Computed values

formula  space group  case  method  remark  result
Co₃Hf₂Si₄  Pbcn, orthorhombic  -  r2SCAN  -  electric field gradient (EFG) Vzz at hafnium nuclei -16.8 ×10²¹ V/m²; electric field gradient asymmetry η at the hafnium nucleus 0.89; Hf quadrupolar coupling constant CQ (absolute value) 1365 MHz; highest-frequency Hf NQR line 268 MHz
Ti3AlC  Pm-3m  (110) surface, ending in TiAlC over 2 Ti  r2SCAN  -  work function φ 3.61 eV
Ru₃CoB₆  P3m1, trigonal  spin-orbit: if heavy  linear response in r²SCAN  -  electron-phonon coupling strength from r²SCAN with any correction for spin-orbit interaction 0.23
La₂B₃C₂  Cmmm, orthorhombic  -  r2SCAN  -  Re εr at 633 nm wavelength 1.5; dielectric loss factor ε″ at 633 nm wavelength 10
MoTa₃Ti₄C₆  P1, triclinic  -  HSE06  -  computed band gap 0.00 eV
L12-ordered Pt₃Co  -  +2% biaxial strain in the (110) plane, other dimensions held  PBEsol+DMFT  -  largest long-lived d-shell local moment in the paramagnetic state 1.756 μB; instantaneous d-shell moment (maximum over sites) 1.976 μB
V₁₁As₁₂  R-3, rhombohedral  -  r2SCAN  -  average volume per atom 16.7 A^3/atom
FeMgCaNaSi₄O₁₂  C2, monoclinic  -  HSE06  -  maximum absolute local magnetic moment on Fe (atomic-sphere integration) 4.06 μB
Ti8ON7  Fm-3m  -  r2SCAN  -  Re εr at 633 nm wavelength -14; dielectric loss factor ε″ at 633 nm wavelength 7.2
In₂Te₅(20-1) surface  C2/m, monoclinic  outermost layer Te, subsurface Te and In, from the bulk band edges  r²SCAN+rVV10  -  CBM depth below vacuum 4.25 eV
SnRe₃S₄Te₄  R3m, rhombohedral  -  MACE-MPA-0 (machine-learned potential)  -  G_Hill 13.54 GPa; isotropic Young's modulus in the Voigt–Reuss–Hill (VRH) scheme 34.38 GPa; C11 75.68 GPa; C12 30.22 GPa; C13 12.26 GPa; C33 19.55 GPa
IrRb₄F₁₀  I4/m, tetragonal  -  r2SCAN  -  Rb 4p electron count per atom (filled states) 6.0; centre of gravity of the occupied Rb 4p states with respect to the Fermi energy -7.60 eV; Ir 5d electron count per atom (filled states) 6.1; centre of gravity of the occupied Ir 5d states with respect to the Fermi energy -4.10 eV; F 2p electron count per atom (filled states) 5.6; centre of gravity of the occupied F 2p states with respect to the Fermi energy -2.33 eV
YMg₆Ca₂(11-20) surface  P6/mmm, hexagonal  13.6 Å film  PBEsol  -  work function φ 3.64 eV
NiZnCu₂O₅  Cm, monoclinic  -  r²SCAN+U  -  computed band gap 0.00 eV
Al₇Mg₂(2-1-11) surface  P-31m, trigonal  -  PBEsol  -  γ_surf 0.82 J m-2
PdTeO₃  P2₁/m, monoclinic  +2% biaxial strain in the (001) plane  HSE06  -  computed band gap 2.24 eV
AlPS₄  P-42c, tetragonal  Hᵢ, in the growth that favours it most  r²SCAN+rVV10 with HSE06 band edges  further charges may be stable  defect formation energy ΔHD,q (q = +1, EF = EV) 0.07 eV; defect formation energy ΔHD,q (q = 0, EF = EV) 1.98 eV; defect formation energy ΔHD,q (q = -1, EF = EV) 3.89 eV
Sn₆Mn₆Er  P6/mmm, hexagonal  -  r2SCAN  -  average volume per atom 19.2 A^3/atom
Pt₂ZrScCa  I-4m2, tetragonal  -  r2SCAN  -  computed band gap in the presence of spin-orbit coupling 0.00 eV
TmP5  P21/m  -  r²SCAN + SOC  The undoped crystal's own electrons and holes change the coefficient by 10 μV/K or more up to 10¹⁹ per cm³ at 600 K and up to 10²⁰ at 900 K, and the second set's often at heavier doping and lower temperature too. Those values, of which some even have their sign reversed, hang on the gap, and on giving electrons and holes the same relaxation time. r2SCAN usually makes a gap too narrow. In the DFT code and without spin-orbit coupling, HSE06 gives these bands a gap of 0.69 eV  smallest principal value of intrinsic σ/τ at 300 K 0.0021 ×10¹⁸ per Ω m s; smallest principal value of intrinsic σ/τ at 600 K 0.13 ×10¹⁸ per Ω m s; smallest principal value of intrinsic σ/τ at 900 K 0.70 ×10¹⁸ per Ω m s
Al₄SnFe₇  P-3m1, trigonal  -  HSE06  -  total magnetic moment per atom 1.53 μB/atom
Ni8Sn2Ge  Immm  -  r2SCAN  -  absorption cross section per particle volume (C_abs/V) for a small sphere immersed in water, 400 to 700 nm 24 μm²/μm³; absorption cross section per particle volume (C_abs/V) for a small sphere immersed in water, 700 to 1350 nm 5.4 μm²/μm³
La2NiSb  Pnma  +1% uniaxial strain along [001]  PET-OMat-S (machine-learned potential)  -  average volume per atom 28.0 A^3/atom
TiCe₂Na₃Se₆  C2/m, monoclinic  -  r²SCAN+rVV10 shifted to the HSE06 gap  -  long-wavelength limit of the optical refractive index n∞ 2.30; high-frequency relative permittivity 5.28; refractive index n (λ = 589 nm) 2.53; optical anisotropy Δn in the long-wavelength limit 0.178; Δn(589 nm) 0.330; direct optical absorption onset E_onset at 1 μm⁻¹ 2.18 eV
TaInO₄  I4₁md, tetragonal  -  r2SCAN  -  mean polar LO phonon energy 73 meV
BiRuSe  P21/c  -  r2SCAN  -  E_form -0.30 eV/atom
EuRb₂P₂O₇  C2/c, monoclinic  -  r2SCAN  -  magnetic moment on the europium atom 6.76 μB
Pd₃NiTi  C2/m, monoclinic  -  r2SCAN  -  CIE L* 83; a* value -1; CIE 1976 b* coordinate -2; chroma C* 3
Ca2SSe  P4/mmm  -  PBEsol on HSE06 bands + SOC  -  one-third of the trace of the electron mobility tensor at 300 K 66.43 cm²/Vs; μn (⊥ c, T = 300 K) 68.06 cm²/Vs; electron mobility along the c axis at 300 K 63.17 cm²/Vs; isotropically averaged hole mobility (T = 300 K) 36.20 cm²/Vs; 300 K ab-plane hole mobility μh 39.33 cm²/Vs; mobility of holes in the c direction at 300 K 29.94 cm²/Vs
BeCe₂SiC  P2₁/m, monoclinic  -  r2SCAN  -  electric field gradient (EFG) Vzz at beryllium nuclei -0.63 ×10²¹ V/m²; electric field gradient asymmetry η at the beryllium nucleus 0.90; Be quadrupolar coupling constant CQ (absolute value) 0.810 MHz; highest-frequency Be NQR line 0.456 MHz; electric field gradient (EFG) Vzz at silicon nuclei -0.56 ×10²¹ V/m²; electric field gradient asymmetry η at the silicon nucleus 0.78
PdIn2  I4/mcm  -  r2SCAN  doubtful  density of electronic states g(E) within roughly 0.2 eV on either side of the Fermi level 0.353 states/eV per atom
ordered K₁.₅Li₀.₅PbO₃  C2/m, monoclinic  -  r2SCAN  -  computed direct band gap 2.13 eV; computed band gap in the presence of spin-orbit coupling 2.03 eV